DFT results

At the HSE06 level, Br₆Na₂Nb in R3̄ shows a sizes of the largest moments within atomic spheres (Nb) of 0.70 μB. According to r2SCAN+U+rVV10, Ag₂Cl₆MnTl in P1 has a mean Bader basin volume (Tl) of 30.7 Å³, a mean Bader basin volume (Ag) of 17.9 Å³, a mean Bader basin volume (Mn) of 11.6 Å³ and a mean Bader basin volume (Cl) of 27.8 Å³. At the r2SCAN with spin–orbit coupling level, ReP3 in Pnma (remark: The undoped crystal's own electrons and holes change the coefficient by 10 μV/K or more up to 10¹⁸ per cm³ at 300 K, up to 10²⁰ at 600 K and up to 10²⁰ at 900 K, and the second set's often at heavier doping and lower temperature too. Those values, of which some even have their sign reversed, hang on the gap, and on giving electrons and holes the same relaxation time. r2SCAN usually makes a gap too narrow) shows a undoped Seebeck coefficient (600 K) of -37 μV/K and a undoped Seebeck coefficient (900 K) of -51 μV/K. At the r²SCAN level, AlMg₁₄Zn in P4/mmm shows a volume of 21 Å³/atom. According to r²SCAN, Be2Mg2Se3Te in R3m (-1% uniaxial strain along [1-100]) has a lattice constant c of 40.38 Å, a density of 3.883 g/cm³, a mean distance to the nearest neighbour of 2.370 Å, a shortest distance from Te to its first shell of neighbours of 2.669 Å, a longest distance from Te to its first shell of neighbours of 2.743 Å and a mean transverse strain of 0.265 %. At the PET-OMat-S (machine-learned potential) level, CaPSY in R3m shows an elastic constant C44 of 48.83 GPa, a Poisson's ratio (Hill average) of 0.223, a longitudinal speed of sound in a polycrystal of 6.065 km/s, a transverse speed of sound in a polycrystal of 3.620 km/s and an elastic Debye temperature of 416.9 K. According to r2SCAN+rVV10, BaCaMgP₂ in Cmc2₁ has a density of 3.34 g/cm³, an energy above competing phases of -33 meV/atom and a cohesive energy of 3.95 eV/atom. According to r²SCAN, CaNi₄Zn in P6̄m2 has a permittivity at 633 nm (ε1) of -9.8 and a permittivity at 633 nm (ε2) of 20.